First-principles data

[PBEsol] corundum-type diindium trioxide: volume of the unit cell (hexagonal axes, 30 atoms) = 381.3 Å³, volume per atom = 12.71 Å³
[r2SCAN] Ru₂AlSi [P4/mmm, no. 123]: volume of the unit cell = 50.84 Å³, number of atoms in the cell = 4
[r²SCAN+U] CdIn₂UCl₈ [P2/m, no. 10]: volume of the unit cell = 389.4 Å³, number of atoms in the cell = 12
[r2SCAN] YNb₃C₃ [Pm3̄m, no. 221]: volume of the unit cell (7 atoms) = 96.74 Å³
[r2SCAN] Mg₄HfGeO₈ [F4̄3m, no. 216]: volume of the unit cell = 602.3 Å³, number of formula units Z = 4
[PBE] Li2CuO5 [Amm2]: volume of the unit cell = 159.8 Å³, number of formula units Z = 2, volume per atom = 9.990 Å³
[r2SCAN] InZrS₂ [P6₃/mmc, no. 194]: volume of the unit cell = 189.7 Å³, number of formula units Z = 2
[r²SCAN+U+rVV10] Rb₃Cd₂MnBr₉ [P3̄m1, no. 164]: volume of the unit cell (15 atoms) = 476.2 Å³, volume per atom = 31.75 Å³
[HSE06] Fe₆Al₃VSi₂ [Cmmm, no. 65]: volume of the unit cell (Z = 2) = 259.0 Å³
[PBEsol] Zr2NbP3 [P63/mmc]: volume of the unit cell = 207.8 Å³, number of atoms in the cell = 12
[r²SCAN+rVV10] Tl₃BiO₃ [P1̄, no. 2]: volume of the unit cell = 301.4 Å³, number of formula units Z = 2
[r²SCAN+D3(BJ)] Bi₅SbSe₂Te₇ [P3m1, no. 156]: volume of the unit cell (15 atoms) = 497.9 Å³